{"compound": "zinc tin arsenide (110) grown on indium arsenide (110)", "method": "r²SCAN+rVV10", "interfacial work of separation [J/m²]": 1.44, "minimum atom–atom separation across the interface [Å]": 2.44, "interface dipole Δ [eV]": 0.15}